{"formula": "a-ZrO2 covered by LaMg", "xc": "r²SCAN", "remark": "a learned potential made the glass", "Φ_m of the separated electrode [eV]": 2.874}
{"formula": "a-ZrO2 covered by Pt3La", "xc": "r²SCAN", "remark": "a learned potential made the glass", "Φ_m of the separated electrode [eV]": 3.10, "unrelaxed W_ad [J m⁻²]": 2.52}
{"formula": "a-Al2O3 covered by crystalline Ni, with 7 O/nm² at the interface", "xc": "r²SCAN", "remark": "a learned potential made the glass", "Φ_m of the separated electrode [eV]": 6.242, "unrelaxed W_ad [J m⁻²]": 2.034}
{"formula": "a-ZrO2 covered by largely disordered LuTa", "xc": "r²SCAN", "remark": "a learned potential made the glass", "Φ_m of the separated electrode [eV]": 3.251, "unrelaxed W_ad [J m⁻²]": 5.022}
{"formula": "a-ZrO2 covered by Pt3Ru", "xc": "r²SCAN", "remark": "a learned potential made the glass", "Φ_m of the separated electrode [eV]": 5.171, "unrelaxed W_ad [J m⁻²]": 1.719}
{"formula": "a-Al2O3 covered by largely disordered BeIr, with 7 O/nm² at the interface", "xc": "r²SCAN", "remark": "a learned potential made the glass", "Φ_m of the separated electrode [eV]": 4.446}
{"formula": "a-ZrO2 covered by Co3Ti", "xc": "r²SCAN", "remark": "a learned potential made the glass", "Φ_m of the separated electrode [eV]": 3.976, "unrelaxed W_ad [J m⁻²]": 2.944}
{"formula": "a-ZrO2 covered by crystalline NbScN2, with 7 O/nm² at the interface", "xc": "r²SCAN", "remark": "a learned potential made the glass", "Φ_m of the separated electrode [eV]": 4.700}
{"formula": "a-ZrO2 covered by NbPt", "xc": "r²SCAN", "remark": "a learned potential made the glass", "Φ_m of the separated electrode [eV]": 4.046, "unrelaxed W_ad [J m⁻²]": 3.188}
{"formula": "a-Al2O3 covered by Co3Ti", "xc": "r²SCAN", "remark": "a learned potential made the glass", "Φ_m of the separated electrode [eV]": 3.85, "unrelaxed W_ad [J m⁻²]": 2.23}
{"formula": "crystalline ZrC on amorphous HfO2 with 4.5 O/nm² between them", "xc": "r²SCAN", "remark": "a learned potential made the glass", "Φ_m of the separated electrode [eV]": 4.574}
{"formula": "Ag3Ru on amorphous Al2O3", "xc": "r²SCAN", "remark": "a learned potential made the glass", "Φ_m of the separated electrode [eV]": 4.21, "unrelaxed W_ad [J m⁻²]": 0.551}
{"formula": "a-HfO2 covered by crystalline V3NbC4", "xc": "r²SCAN", "remark": "a learned potential made the glass", "Φ_m of the separated electrode [eV]": 4.030, "unrelaxed W_ad [J m⁻²]": 1.274}
{"formula": "a-HfO2 covered by HfSc", "xc": "r²SCAN", "remark": "a learned potential made the glass", "Φ_m of the separated electrode [eV]": 3.22, "unrelaxed W_ad [J m⁻²]": 3.82}
{"formula": "a-ZrO2 covered by AlGa", "xc": "r²SCAN", "remark": "a learned potential made the glass", "Φ_m of the separated electrode [eV]": 4.14, "unrelaxed W_ad [J m⁻²]": 1.74}
{"formula": "a-Al2O3 covered by largely disordered IrPb, with 7 O/nm² at the interface", "xc": "r²SCAN", "remark": "a learned potential made the glass", "Φ_m of the separated electrode [eV]": 4.384}
{"formula": "a-Al2O3 covered by largely disordered Hf3Pt", "xc": "r²SCAN", "remark": "a learned potential made the glass", "Φ_m of the separated electrode [eV]": 3.655, "unrelaxed W_ad [J m⁻²]": 4.198}
{"formula": "a-ZrO2 covered by crystalline Ru3Ir, with 7 O/nm² at the interface", "xc": "r²SCAN", "remark": "a learned potential made the glass", "Φ_m of the separated electrode [eV]": 6.235, "unrelaxed W_ad [J m⁻²]": 1.613}
{"formula": "Ni3Au on amorphous HfO2", "xc": "r²SCAN", "remark": "a learned potential made the glass", "Φ_m of the separated electrode [eV]": 4.568, "unrelaxed W_ad [J m⁻²]": 1.224}
{"formula": "largely disordered Ca3Mo on amorphous ZrO2", "xc": "r²SCAN", "remark": "a learned potential made the glass", "Φ_m of the separated electrode [eV]": 2.926, "unrelaxed W_ad [J m⁻²]": 4.089}